Simulation summary

| formula | symmetry | system | method | remark | result |
|---|---|---|---|---|---|
| La3Ru | Pnma, #62 | - | r2SCAN | - | λe-ph 1.17; relative contribution of the three lowest phonon branches to λ 16 %; superconducting Tc 5.9 K; superconducting critical temperature Tc (anisotropic calculation) 6.1 K; Tc^McMillan 5.8 K; Tc^AD 6.2 K |
| La5Pt2Si2 | Cmce, #64 | - | r2SCAN | - | Fermi-level DOS including spin-orbit effects 0.87 per eV per atom; spin-orbit-corrected cohesive energy E_coh 5.23 eV atom⁻¹ |
| GaAlPAs | Pmm2, #25 | +2.25% biaxial strain in the (100) plane, other dimensions held | GW (G₀W₀@r2SCAN) | - | calculated E_gap 1.9 eV |
| BiGeF7 | P21, #4 | mobile electrons | r2SCAN + SOC | - | maximum PF/τ at 300 K 3.6 ×10¹⁰ W/(m K² s); maximum PF/τ at 600 K 9.5 ×10¹⁰ W/(m K² s); maximum PF/τ at 900 K 15 ×10¹⁰ W/(m K² s) |
| Sr2Mg3Ga2 | C2/m, #12 | - | r2SCAN | metallic, and in good metals electrons carry most of the heat | Pugh's ratio B/G 1.74; compressional wave velocity 4.21 km s⁻¹; sound velocity vT (shear mode) 2.40 km s⁻¹; average sound velocity 2.67 km s⁻¹; Debye temperature 264 K; theoretical minimum κL 0.55 W m-1 K-1 |
| MnUF6·3H2O | C2/c, #15 | - | r2SCAN+U shifted to the HSE06 gap | - | index of refraction along b at a wavelength of 589 nm 1.54; refractive index at 589 nm at 23° to the c axis 1.54; refractive index for 589 nm light polarised at an angle of 26° to the a-axis 1.58 |
| Nb7Mo | P4/mmm | neutral Nb vacancy (site 1 of 4), 32-atom cell, Mo-rich | HSE06 | doubtful: it includes the strain energy of another functional's geometry | E_form 3.1 eV |
| Ba2AuAt | R-3m, #166 | - | r2SCAN+rVV10 | - | DOS at the Fermi level 0.25 per eV per atom |
| CuFeSb | P4/nmm, #129 | (100) face, 9.6 Å film | PBEsol | - | vacuum work function 4.6 eV |
| Er2(C2O4)(HPO3)2·4H2O | P-1, #2 | - | r2SCAN | - | electric field gradient (EFG) Vzz at carbon nuclei 3.90 ×10²¹ V/m²; asymmetry parameter η of the C EFG tensor 0.33; electric field gradient (EFG) Vzz at phosphorus nuclei 2.49 ×10²¹ V/m²; asymmetry parameter η of the P EFG tensor 0.92 |
| Li2Ta2SeS3 | P3m1, #156 | - | HISS | - | calculated E_gap 1.2 eV |
| RbKHgBr4 | P21/m, #11 | - | r2SCAN+rVV10 | - | calculated E_gap 2.7 eV |
| CaFe3O5 | Cmcm, #63 | (001) face, terminated by CaO over O, from the bulk band edges | HSE06 | - | surface ionization energy 3.5 eV |
| Cu2MgIn2S5 | C2221 | - | Meep, on r2SCAN with the gap of HSE06 | - | extinction ratio of the wire grid at 248 nm 20.6 dB; wire-grid polarizer transmittance at 248 nm 52 % |
| Zr4CN3 | Pm-3m, #221 | neutral vacant C site, C-rich | r2SCAN | - | unrelaxed defect formation energy 1.73 eV; change in total magnetic moment 0.0 μ_B |
| Nd3TaO7 | Cmcm | - | r2SCAN | - | electric field gradient (EFG) Vzz at tantalum nuclei 29.3 ×10²¹ V/m²; asymmetry parameter η of the Ta EFG tensor 0.48; absolute value of the nuclear quadrupole coupling constant of tantalum 2249 MHz; highest ν_NQR(Ta) 470 MHz |